Simulation summary

1. Hf2Sn (I4/mmm): DFT-PBEsol stiffness matrix element C13 84.74 GPa, stiffness matrix element C33 192.4 GPa, stiffness matrix element C44 94.11 GPa, Voigt-Reuss-Hill Poisson ratio ν_VRH 0.318
2. Ti2NbAl (No. 123), in the Ti2MoAl lattice: DFT-r2SCAN stiffness matrix element C13 111.0 GPa, stiffness matrix element C33 227.2 GPa, stiffness matrix element C44 78.17 GPa, Voigt-Reuss-Hill Poisson ratio ν_VRH 0.326, polycrystalline longitudinal sound velocity 6.463 km/s, polycrystalline transverse sound velocity 3.287 km/s
3. Ca3STe2 (No. 139): DFT-PBEsol stiffness matrix element C13 16.26 GPa, stiffness matrix element C33 103.5 GPa, stiffness matrix element C44 22.08 GPa, Voigt-Reuss-Hill Poisson ratio ν_VRH 0.232, polycrystalline longitudinal sound velocity 4.566 km/s, polycrystalline transverse sound velocity 2.698 km/s
4. CrCu2 (No. 139): DFT-r2SCAN (remark: not the ground state; doubtful) stiffness matrix element C13 151.5 GPa, stiffness matrix element C33 271.0 GPa, stiffness matrix element C44 105.2 GPa, Voigt-Reuss-Hill Poisson ratio ν_VRH 0.377, polycrystalline longitudinal sound velocity 5.564 km/s, polycrystalline transverse sound velocity 2.473 km/s
5. W2Co3Cu (No. 166): DFT-HSE06 stiffness matrix element C13 147.8 GPa, stiffness matrix element C33 396.3 GPa, stiffness matrix element C44 87.22 GPa, highest spin moment of any atom 2.182 μ_B, Voigt-Reuss-Hill Poisson ratio ν_VRH 0.307, polycrystalline longitudinal sound velocity 5.363 km/s
6. RbKCdO2 (No. 107): DFT-PBEsol stiffness matrix element C13 23.64 GPa, stiffness matrix element C33 83.24 GPa, stiffness matrix element C44 8.85 GPa, Voigt-Reuss-Hill Poisson ratio ν_VRH 0.311, polycrystalline longitudinal sound velocity 3.445 km/s, polycrystalline transverse sound velocity 1.803 km/s
7. PbHOBr (No. 186): DFT-r2SCAN stiffness matrix element C13 28.53 GPa, stiffness matrix element C33 66.72 GPa, stiffness matrix element C44 12.08 GPa, Voigt-Reuss-Hill Poisson ratio ν_VRH 0.363, polycrystalline longitudinal sound velocity 3.023 km/s, polycrystalline transverse sound velocity 1.403 km/s
8. ordered In0.75Ga0.25Sb (No. 115): HSEsol stiffness matrix element C13 38.32 GPa, stiffness matrix element C33 75.62 GPa, stiffness matrix element C44 34.30 GPa, Voigt-Reuss-Hill Poisson ratio ν_VRH 0.275, empirically predicted hardness HV 4.038 GPa, polycrystalline longitudinal sound velocity 3.862 km/s
9. CaHfSb2 (R3m): DFT-PBEsol stiffness matrix element C13 49.64 GPa, stiffness matrix element C33 95.28 GPa, stiffness matrix element C44 39.74 GPa, Voigt-Reuss-Hill Poisson ratio ν_VRH 0.302, polycrystalline longitudinal sound velocity 3.688 km/s, polycrystalline transverse sound velocity 1.964 km/s
10. PdAuSb2 (No. 164), under an applied pressure of 2 GPa: DFT-PBEsol stiffness matrix element C13 84.45 GPa, stiffness matrix element C33 201.6 GPa, stiffness matrix element C44 25.18 GPa, Voigt-Reuss-Hill Poisson ratio ν_VRH 0.412, polycrystalline longitudinal sound velocity 3.719 km/s, polycrystalline transverse sound velocity 1.438 km/s
11. Au2AgIn (No. 119): DFT-PBEsol stiffness matrix element C13 111.2 GPa, stiffness matrix element C33 150.0 GPa, stiffness matrix element C44 33.86 GPa, polarization-averaged intraband plasma energy 7.516 eV, intraband plasma energy for polarisation parallel to the basal plane 7.852 eV, c-axis Drude plasma frequency 6.794 eV
12. Ag2RbPS4 (I-42m): SOGGA stiffness matrix element C13 34.95 GPa, stiffness matrix element C33 44.04 GPa, stiffness matrix element C44 10.06 GPa, Voigt-Reuss-Hill Poisson ratio ν_VRH 0.368, polycrystalline longitudinal sound velocity 3.868 km/s, polycrystalline transverse sound velocity 1.769 km/s
13. PtZr2S3Se3 (No. 156): HSE06+D3(BJ) stiffness matrix element C13 18.11 GPa, stiffness matrix element C33 55.39 GPa, stiffness matrix element C44 23.04 GPa, Voigt-Reuss-Hill Poisson ratio ν_VRH 0.210